DFT results

Calculations on lithium zirconium oxide (C2/c, no. 15) with DFT-r2SCAN yield a compression modulus of 97 GPa.

Calculations on Co1 Ru3 (Immm, no. 71) with DFT-r2SCAN yield a mass per unit volume of 11.24 g/cc, a mean nearest-neighbor separation of 2.512 Å, an a-axis length of 2.846 Å, a b-axis lattice constant of 4.349 Å, a c-axis lattice parameter of 8.647 Å and an average nearest-neighbor distance at the 8-coordinate Ru site of 2.616 Å.